First-principles data

ZnFe6Ge (P4/mmm), -0.8% biaxial strain in the (001) plane | GGA-PBEsol | lowest optical phonon at the zone centre (negative if imaginary): 154.2 cm⁻¹
CsAgF5 (C2/m) | GGA-PBEsol | lowest optical phonon at the zone centre (negative if imaginary): 37.40 cm⁻¹